Q: What does evGW0@r2SCAN give for Al4 In1 N7 Sc2 [R3m] ((0001) in-plane biaxial strain of -1%)?
A: The computed direct band gap is 2.762 eV.

Q: What does SCAN0 give for As2 Ca1 O6 [P3̄1m]?
A: The computed direct band gap is 7.005 eV.

Task: estimate the TM result for the (110) face of At4 Ba4 Pb1 [C2/m] (thickness t = 9.6 Å).
Answer: computed direct band gap 0.676 eV

Q: What does WC give for As1 Ba4 Br1 Te2 [I4/mmm] (using the Ba₄SbTe₂Br cell parameters)?
A: The computed direct band gap is 0.767 eV.